Cr1 Ga2 Mo5 in No. 115 | DFT (r2SCAN) | EFG Vzz (Cr) 1.88 ×10²¹ V/m² | Cr quadrupolar asymmetry parameter ηQ 0.00 | magnitude of the Cr quadrupole coupling constant 6.83 MHz | highest Cr NQR frequency 3.42 MHz | EFG Vzz (Ga) 1.40 ×10²¹ V/m² | Ga quadrupolar asymmetry parameter ηQ 0.34
Cr1 La1 O4 Sr1 in No. 107 | r²SCAN+U | hole effective mass in the ab plane 2.7 m0
Al1 As2 Bi2 In3 in No. 156 | PET-OMat-S (machine-learned potential) (remark: without LO-TO splitting) | ω_max(Γ) 312 1/cm
(001) Bi1 La2 N1 surface in No. 129 | r²SCAN+rVV10 | surface energy γ 0.5 J/m2
Ba2 Ca1 Sr1 Te4 in No. 10 | TASK (remark: doubtful) | average electron effective mass 0.39 m0
β-lead monoxide, biaxially strained by -0.5% in the (100) plane | DFT (LDA) | strain-induced change in total energy 0.325 meV atom⁻¹ | mean in-plane stress σ∥ (positive = tensile) -0.594 GPa
Mo1 N1 Ta1 in No. 129 | DFT (PBEsol) | DOS near EF (about ±0.2 eV) 0.573 states/eV per atom | orientationally averaged unscreened plasma frequency 4.229 eV | in-plane Drude plasma frequency 4.796 eV | c-axis Drude plasma frequency 2.766 eV | ρ × λ (directional average) 11.41 10⁻¹⁶ Ω m² | ab-plane ρ × λ 9.124 10⁻¹⁶ Ω m²
CoVO4 in C2/m | r²SCAN+U | hole mass 9° off the bc-plane normal 2.7 m0 | hole mass along the b-axis 4.2 m0 | effective hole mass along a direction tilted 9° from the c axis 5.7 m0
Ba1 La1 Ni2 P2 in No. 164 | DFT (r2SCAN) | distance between the nearest nickel and phosphorus atoms 2.31 Å | distance between the nearest lanthanum and phosphorus atoms 3.09 Å | distance between the nearest barium and nickel atoms 3.33 Å
Al1 In5 P6 in No. 25 | DFT (PBEsol) | calculated largest spacing between adjacent energy levels near the Fermi level 0.878 eV | calculated HOMO-LUMO gap 0.878 eV
Ba2HgWO6 in C2/m | DFT (r2SCAN) | avg. Bader vol. (Ba) 22.9 Å^3 | avg. Bader vol. (Hg) 16.9 Å^3 | avg. Bader vol. (W) 8.5 Å^3 | avg. Bader vol. (O) 13.3 Å^3
LiPrO2 in P21/c, Pr on Li's site | r²SCAN with HSE06 band edges (remark: further charges may be stable) | photoluminescence linewidth at 300 K for recombination of a valence-band hole with the defect in charge state +1 0.57 eV
Hf1 N3 Ti1 V1 in No. 156, biaxially strained by -0.8% in the (0001) plane | DFT (r2SCAN) | lowest zone-center optical phonon frequency (negative if imaginary) 137.8 1/cm
Au2 Mg4 Zn1 in No. 166 | DFT (r2SCAN) | bulk modulus B 69 GPa
bismuth tantalate in No. 88 | hybrid DFT (HSE06) | electronic dielectric constant 5.16 | n 2.27 | birefringence magnitude 0.080 | below-gap reflectance 0.151 | electronic part of the polarisability (αel) 11.1 Å³ per formula unit
Cr1 Ge1 Ti1 in No. 189 | DFT (r2SCAN) | distance between the nearest chromium and germanium atoms 2.44 Å | distance between the nearest titanium and germanium atoms 2.68 Å